According to AM05, rhombohedral Ni₃IrSc₂ (No. 166) has a unit cell volume (hexagonal axes) of 250.9 Å³ and a number of atoms in the cell of 18.

According to PET-OMat-S (machine-learned potential), Fe4ZnGaN2 (P-6m2) (remark: doubtful: it relaxed to a cell whose proportions differ from the given one's by over 8%) has a unit cell volume (8 atoms) of 86.05 Å³.

At the r²SCAN level, Ac2Cu2Se (R-3m) shows a cell volume (hexagonal axes, Z = 3) of 402.8 Å³.

According to optB86b-vdW, trigonal Zn₅MgSe₆ (No. 156) has a unit cell volume of 283.4 Å³ and a number of formula units Z of 1.

According to r²SCAN, RaZnOSe (Cmcm) has a unit cell volume of 354.6 Å³ and a number of atoms in the cell of 16.

According to GGA-PBEsol, orthorhombic Ag₅Pt₂Ni₂ (No. 71) has a unit cell volume of 268.8 Å³ and a number of formula units Z of 2.

At the rVV10 level, trigonal Mo₄ZrSe₁₀ (No. 164) shows a unit cell volume of 328.9 Å³ and a number of atoms in the cell of 15.

According to GGA-PBE, HfZrSi4 (Amm2) has a conventional cell volume of 199.3 Å³ and a number of atoms in the cell of 12.

According to SevenNet-l3i5 (machine-learned potential), BaCaCu4In2 (Pmm2) has a cell volume of 175.3 Å³, a number of formula units Z of 1 and a volume per atom of 21.92 Å³.

At the SevenNet-l3i5 (machine-learned potential) level, orthorhombic Ag₃ZnLaSi₂ (No. 38) shows a unit cell volume (Z = 2) of 266.0 Å³.

According to r2SCAN+U, monoclinic Mo₂Ni₃O₆ (No. 12) has a unit-cell volume of 235.0 Å³ and a number of formula units Z of 2.

At the GGA-PBEsol level, orthorhombic BeY₂O₄ (No. 62) shows a cell volume V (28 atoms) of 358.1 Å³ and a volume per atom of 12.79 Å³.

According to r²SCAN, rhombohedral Al₆Cu₇Ni (No. 166) has a cell volume V (hexagonal axes) of 523.3 Å³, a number of atoms in the cell of 42 and a volume per atom of 12.46 Å³.

At the r²SCAN level, orthorhombic Al₆Au₂Pt (No. 71) shows a volume of the unit cell (18 atoms) of 320.2 Å³.

At the GFN1-xTB (tight binding) level, tetragonal IrTi₈ (No. 139) shows a volume of the conventional unit cell of 307.1 Å³ and a number of formula units Z of 2.

According to r²SCAN, tetragonal Al₇Ag₁₆GdB₈O₃₂ (No. 82) has a unit-cell volume of 1426 Å³ and a number of atoms in the cell of 128.

According to PET-MAD-S 1.6 (machine-learned potential), orthorhombic CdPb₂S₃ (No. 63) has a cell volume (Z = 4) of 593.5 Å³ and a volume per atom of 24.73 Å³.

At the LDA level, GaAl4P5 (Imm2) shows a conventional cell volume (20 atoms) of 399.0 Å³.

According to PET-MAD-S 1.6 (machine-learned potential), MgSn2ZnTe4 (P2/m) has a unit cell volume of 228.2 Å³ and a number of atoms in the cell of 8.

At the r²SCAN level, tetragonal CuKSi₂ (No. 123) shows a conventional cell volume (4 atoms) of 160.9 Å³ and a volume per atom of 40.23 Å³.

At the GGA-PBEsol level, orthorhombic GaMn₈Ge₃ (No. 38) shows a unit-cell volume (Z = 2) of 301.7 Å³.

At the LDA level, ZrS2 (R-3m) shows a cell volume (hexagonal axes, 9 atoms) of 196.0 Å³ and a volume per atom of 21.78 Å³.

According to r²SCAN, rhombohedral Al₃GaSc₃N₇ (No. 160) has a unit-cell volume (hexagonal axes) of 411.2 Å³ and a number of atoms in the cell of 42.

According to HSE06+D3(BJ), tetragonal SiGeS₄ (No. 88) has a cell volume of 497.7 Å³, a number of atoms in the cell of 24 and a volume per atom of 20.74 Å³.

At the r2SCAN+D3(BJ) level, purple plague (Al₂Au) (No. 225) shows a unit-cell volume (Z = 4) of 215.3 Å³ and a volume per atom of 17.94 Å³.

At the r²SCAN level, orthorhombic MoKCsOF₅ (No. 44) shows a volume of the conventional unit cell of 348.2 Å³ and a number of atoms in the cell of 18.

At the rev-vdW-DF2 level, hexagonal NaN₃ (No. 194) shows a cell volume V (Z = 2) of 150.0 Å³.

According to r²SCAN, AlNbO4 (C2/m) has a unit cell volume of 1693 Å³ and a number of atoms in the cell of 144.

At the r²SCAN level, orthorhombic ScSi (No. 63) shows a unit cell volume (Z = 8) of 311.8 Å³.

According to GGA-PBE, tetragonal GaAlAg₂Se₄ (No. 121) has a conventional cell volume of 407.7 Å³ and a number of atoms in the cell of 16.

At the LDA level, rhombohedral Pt₄Ca₄Si₃Ge (No. 146) shows a unit cell volume (hexagonal axes, 36 atoms) of 742.3 Å³ and a volume per atom of 20.62 Å³.

According to optB88-vdW, monoclinic Pb₄STe₃ (No. 12) has a unit cell volume (16 atoms) of 532.5 Å³.